First-principles data

When Te0.53Ge0.25S0.17Sb0.05 glass is calculated with r²SCAN+rVV10 (remark: a learned potential made the glass; this method failed its lab check; its conductivities tend to be low), the 600 K thermal conductivity by the Allen-Feldman (AF) method is 0.128 W/mK.
We ran GGA-PBEsol on K2NaLiZn2S4 (C222) and found that its mean atomic volume is 21 Å3/atom.
When the amorphous Y0.9Ga0.1O1.5/4H-SiC interface is calculated with dielectric-dependent PBE0 (remark: a learned potential made the glass), the computed insulator band gap is 5.677 eV.
When Na3Sn2ClF6 (R-3c) is calculated with r²SCAN, the B/G is 2.00, the speed of sound (longitudinal) is 3.22 km s⁻¹, the shear-wave speed cs is 1.76 km s⁻¹, the average sound speed v_avg is 1.96 km s⁻¹, the Debye temperature is 228 K and the minimum lattice thermal conductivity κ_min is 0.57 W/mK.
When the (100) surface of Hf3Se (I-4) (10.8-Å-thick slab) is calculated with GGA-PBEsol, the E_vac − EF is 3.5 eV.
We ran RPBE on the (111) surface of ZrZnAl2 (P4/mmm) and found that its ΔE_ads of undissociated H2O at the RPBE level is -0.43 eV.
We ran GGA-PBEsol on the (11-20) surface of InAl3P3Sb (R3m) (8.1-Å-thick slab) and found that its surface IP is 5.2 eV.
We ran r²SCAN+rVV10 on Sc2BiTe (R3m) and found that its net magnetization is 0.2 Bohr magnetons per atom.
When DyNiSn (Pnma) is calculated with r²SCAN, the formation energy is -0.7 eV/atom.
When Rh4Pd2In2C (P4/mmm) is calculated with r²SCAN, the reflectance at 450 nm is 57 %, the reflectance at 550 nm is 63 %, the reflectance at 633 nm is 67 % and the reflectance at 650 nm is 68 %.
When ZrTaC2 (I41/amd) is calculated with r²SCAN, from the optical spectrum, the free-carrier plasma frequency ωp is 6.10 eV.
When MgCu2Si (Cmcm) is calculated with r²SCAN, the volume-normalised absorption cross-section of a small spherical particle in water over 400–700 nm is 20 μm²/μm³ and the volume-normalised absorption cross-section of a small spherical particle in water over 700–1350 nm is 5.4 μm²/μm³.
When Li2LaCeS4 (P2/m) is calculated with r²SCAN, the net magnetization is 0.1 Bohr magnetons per atom.
When C8H7N5O2 (P-1) is calculated with r²SCAN+rVV10, the band-gap shift per unit pressure is -133 meV/GPa, the computed bandgap volume deformation potential αV is 1.51 eV, the computed derivative of the smallest direct gap with respect to ln V is 1.35 eV and the bulk modulus (K) is 11.3 GPa.
When Ba4CaTi5O15 (Cm) is calculated with r²SCAN, the density is 5.57 g cm⁻³, the energy relative to competing phases is 20 meV per atom and the cohesive energy (E_coh) is 6.45 eV/atom.
When Sr4AlBi4 (P42/nmc) is calculated with r²SCAN+rVV10, the product of resistivity and electron mean free path along the least favourable axis is 55.6 ×10⁻¹⁶ Ω m².
We ran r²SCAN on Hf4PtN2 (Cmcm) and found that its CIELAB lightness L* is 76, its CIE a* is 1, its color parameter b* is 7 and its chroma in the CIE L*a*b* colour space is 7.
We ran r²SCAN on Y2PdGe3 (P6/mmm) and found that its interband contribution to ε2 at 0.5 eV is 33, its interband contribution to ε2 at 0.75 eV is 15, its interband contribution to ε2 at 1 eV is 13, its interband contribution to ε2 at 1.25 eV is 18, its interband contribution to ε2 at 1.5 eV is 19 and its interband contribution to ε2 at 2 eV is 25.
When NbCuAl (Amm2) is calculated with r²SCAN, the N(EF) is 0.46 per eV per atom.
We ran r²SCAN+SOC on p-type carriers in La3SiN4F (Pnma) and found that its Seebeck coefficient S at T = 900 K and doping concentration 1e+18 cm⁻³ is 742 μV/K, its Seebeck coefficient S at T = 900 K and doping concentration 1e+19 cm⁻³ is 543 μV/K, its Seebeck coefficient S at T = 900 K and doping concentration 1e+20 cm⁻³ is 345 μV/K and its Seebeck coefficient S at T = 900 K and doping concentration 1e+21 cm⁻³ is 143 μV/K.
We ran r²SCAN on TlBa2YCu2O7 (P4/mmm) and found that its abs(m_spin) on Cu (SOC) is 0.49 μB.
When Sc6Ag5Zn (Immm) is calculated with r²SCAN, the volume-normalised absorption cross-section of a small spherical particle in water over 400–700 nm is 26 μm²/μm³ and the volume-normalised absorption cross-section of a small spherical particle in water over 700–1350 nm is 11 μm²/μm³.
We ran r²SCAN+rVV10 on Ag2Hg7P8I6 (C2/m) and found that its second-order elastic constant C44 is 28.3 GPa, its second-order elastic constant C55 is 25.4 GPa, its second-order elastic constant C66 is 12.1 GPa, its second-order elastic constant C15 is 4.9 GPa, its second-order elastic constant C25 is 1.5 GPa and its second-order elastic constant C35 is 8.0 GPa.
We ran CHGNet 0.3.0 (machine-learned potential) on Mn3V2O8 (P-1) (on the lattice of Zn3V2O8) and found that its lowest optical phonon frequency at Γ (imaginary shown as negative) is -95.25 cm^-1.